First-principles data

copper hafnium iodide (Cu$_2$HfI$_6$) (space group Pc, #7), v$_{\mathrm{I}}$ / the study of a defect in HSE06 (with r2SCAN+rVV10's lattice and size correction) / E$_C$ − E$_D$ (HSE06) 0.61 eV / acceptor transition level of the defect above the valence band maximum (HSE06) 2.48 eV / deepest defect level from the nearest band edge (HSE06) 0.61 eV
Ca4ZrTi3Ge4O20 (space group P-1), As on Ti's site / the study of a defect in HSE06 (with r2SCAN's lattice and size correction) / E$_C$ − E$_D$ (HSE06) 0.96 eV / acceptor transition level of the defect above the valence band maximum (HSE06) 3.71 eV / deepest defect level from the nearest band edge (HSE06) 0.96 eV
indium gallium nitride (InGaN$_2$) (space group Pmc2$_1$, #26), Mn$_{\mathrm{In}}$ / the study of a defect in HSE06 (with r2SCAN's lattice and size correction) / E$_C$ − E$_D$ (HSE06) 1.04 eV / acceptor transition level of the defect above the valence band maximum (HSE06) 1.34 eV / deepest defect level from the nearest band edge (HSE06) 0.55 eV
InSiTe$_3$ (space group P-31m, #162), Ga$_{\mathrm{Te}}$ / the study of a defect in HSE06 (with r2SCAN+rVV10's lattice and size correction) / E$_C$ − E$_D$ (HSE06) 0.29 eV / acceptor transition level of the defect above the valence band maximum (HSE06) 0.73 eV / deepest defect level from the nearest band edge (HSE06) 0.29 eV
BiSbS$_3$ (space group Pnma, #62), Hf$_{\mathrm{Bi}}$ / the study of a defect in HSE06 (with r2SCAN+rVV10's lattice and size correction) / E$_C$ − E$_D$ (HSE06) 0.13 eV / acceptor transition level of the defect above the valence band maximum (HSE06) 1.63 eV / deepest defect level from the nearest band edge (HSE06) 0.18 eV
sodium cadmium tin oxide (Na$_2$Cd$_3$SnO$_6$) (space group C2/m, #12), v$_{\mathrm{O}}$ / the study of a defect in HSE06 (with r2SCAN's lattice and size correction) / E$_C$ − E$_D$ (HSE06) 0.14 eV
ZnBeSi$_2$P$_4$ (space group I-4, #82), Fe$_{\mathrm{Si}}$ / the study of a defect in HSE06 (with r2SCAN's lattice and size correction) / E$_C$ − E$_D$ (HSE06) 1.69 eV / acceptor transition level of the defect above the valence band maximum (HSE06) 0.59 eV / deepest defect level from the nearest band edge (HSE06) 0.59 eV